DFT results

[r2SCAN+rVV10] HfVS4 (space group P-3m1): magnetic moment = 0.17 μ_B/atom
[r²SCAN] SnIn₉Y₂ (space group P4/mmm): avg. Bader vol. (Y) = 17.6 Å3, avg. Bader vol. (In) = 26.8 Å3, avg. Bader vol. (Sn) = 27.2 Å3
[r²SCAN] ZnPt₄Pd₃ (space group C2/m): Pd 4d PDOS at EF (states/eV/Pd atom) = 1.38, Pt 5d PDOS at EF (states/eV/Pt atom) = 1.17, Zn 3d PDOS at EF (states/eV/Zn atom) = 0.007
[HSE06 + spin-orbit coupling] Zn2TeS (space group Cm), electrons: S at carrier concentration 1e+18 cm⁻³ and T = 300 K = -264 uV/K, S at carrier concentration 1e+19 cm⁻³ and T = 300 K = -101 uV/K, S at carrier concentration 1e+20 cm⁻³ and T = 300 K = -28 uV/K